{"compound": "Ca2Mn2P2N", "space_group": "C2/m", "method": "DFT-r2SCAN", "volume of the unit cell (14 atoms) [Å³]": 238.6, "volume per atom [Å³]": 17.04}
{"compound": "CdPdY", "space_group": "P-62m", "method": "DFT-r2SCAN", "volume of the unit cell (Z = 3) [Å³]": 194.8}
{"compound": "AgBC4PN3", "space_group": "R3m", "method": "DFT-PBEsol", "volume of the unit cell (hexagonal axes, Z = 3) [Å³]": 598.6}
{"compound": "Ga3BN3As", "space_group": "P3m1", "method": "DFT-r2SCAN", "volume of the unit cell (8 atoms) [Å³]": 96.26}
{"compound": "Ni9PtFeMn", "space_group": "P4mm", "method": "PET-OMat-S (machine-learned potential)", "volume of the unit cell [Å³]": 137.7, "number of atoms in the cell": 12}
{"compound": "half-Heusler BiPdGd", "method": "optB86b-vdW", "volume of the unit cell [Å³]": 302.9, "number of atoms in the cell": 12}
{"compound": "CoSO4", "space_group": "Pnma", "method": "PBE+U", "volume of the unit cell [Å³]": 283.4, "number of formula units Z": 4, "volume per atom [Å³]": 11.81}
{"compound": "TaRuNa2O6", "space_group": "Fm-3m", "method": "DFT-r2SCAN", "volume of the unit cell [Å³]": 468.0, "number of formula units Z": 4, "volume per atom [Å³]": 11.70}
{"compound": "CrVO4-type AlPO4", "method": "DFT-r2SCAN", "volume of the unit cell [Å³]": 231.8, "number of formula units Z": 4}
{"compound": "NiO2H", "space_group": "Cm", "method": "r2SCANh", "volume of the unit cell (Z = 2) [Å³]": 64.72}
{"compound": "Pd2SiGe", "space_group": "Pmc2_1", "method": "MACE-MPA-0 (machine-learned potential)", "volume of the unit cell (8 atoms) [Å³]": 124.2}
{"compound": "tetragonal CsPb2Br5", "space_group": "I4/mcm", "method": "rVV10", "volume of the unit cell [Å³]": 1092, "number of formula units Z": 4, "volume per atom [Å³]": 34.11}
{"compound": "Sn7Gd3", "space_group": "Cmmm", "method": "DFT-HSE06", "volume of the unit cell [Å³]": 525.2, "number of atoms in the cell": 20}
{"compound": "RuNbO4", "space_group": "Cmmm", "method": "DFT-PBE", "volume of the unit cell [Å³]": 137.3, "number of atoms in the cell": 12, "volume per atom [Å³]": 11.44}
{"compound": "Ba3Ni4Sn8", "space_group": "C2/m", "method": "DFT-PBE", "volume of the unit cell (Z = 2) [Å³]": 751.5}
{"compound": "AlInNa2", "space_group": "I-4m2", "method": "DFT-PBEsol", "volume of the unit cell [Å³]": 178.9, "number of formula units Z": 2}